1. K2FeP2O7 in P-421m, (101) surface, ending in half a plane of O over K, half a plane of O and PO: r²SCAN+U γ_surf 0.50 J m⁻²
2. trigonal Fe3 Ni2 Pt1 in P3m1, #156: PET-OMat-S (machine-learned potential) lowest ω_opt(Γ) (< 0 if imaginary) -35.43 cm-1
3. cubic B6 Y1 in Pm-3m, #221: r2SCAN meta-GGA volume 9.8 Å³/atom
4. monoclinic O9 P2 Sr2 Ti1 in Cc, #9, Ti(i) center: r²SCAN with HSE06 band edges (remark: further charges may be stable) zero-phonon line (ZPL) for hole capture at q = +3 2.51 eV, Franck–Condon shift for hole capture at charge +3 1.04 eV, mean phonon energy ħω for hole capture at q = +3 79 meV, lower bound on the electron–phonon coupling strength (Huang–Rhys S) for hole capture at defect charge +3 13.1, luminescence band maximum for radiative capture of a hole by the defect with charge +3 1.47 eV